First-principles data

PET-OMat-S (machine-learned potential) predicts that tetragonal MoCo8 (I4/mmm) has a volume of the unit cell (18 atoms) of 201.7 Å³. r2SCAN predicts that triclinic CaWMoO7 (P1) has a volume of the unit cell (Z = 2) of 264.8 Å³ and a volume per atom of 13.24 Å³. r2SCAN predicts that cubic CsKHg2F6 (Fm-3m) has a volume of the unit cell of 755.6 Å³, a number of formula units Z of 4 and a volume per atom of 18.89 Å³. r2SCAN gives triclinic Zr6RuN (P-1) a volume of the unit cell (8 atoms) of 154.9 Å³. r2SCAN+SOC gives NaCl-type lanthanum monosulfide a volume of the unit cell of 204.2 Å³ and a number of formula units Z of 4. r2SCAN+U predicts that tetragonal K2VO(P2O7) (P4bm) has a volume of the unit cell of 371.8 Å³ and a number of formula units Z of 2. r2SCAN+rVV10 gives CuPt-ordered Ga2AsP (R3m) a volume of the unit cell (hexagonal axes) of 255.1 Å³, a number of formula units Z of 3 and a volume per atom of 21.26 Å³. r2SCAN gives V2PdAsS4 (P-3m1) a volume of the unit cell of 133.2 Å³ and a number of atoms in the cell of 8. PBEsol predicts that Rb2CdCl2Br2 (I4/mmm) has a volume of the unit cell of 454.7 Å³ and a number of atoms in the cell of 14. PBEsol predicts that tetragonal TiFe2Cd (P4/mmm) (remark: doubtful) has a volume of the unit cell (4 atoms) of 55.43 Å³. PBE predicts that trigonal titanium aluminide (P-3m1) has a volume of the unit cell (Z = 2) of 67.73 Å³. r2SCAN gives tetragonal Fe9Sn (I4/m) a volume of the unit cell of 1010 Å³ and a number of atoms in the cell of 80.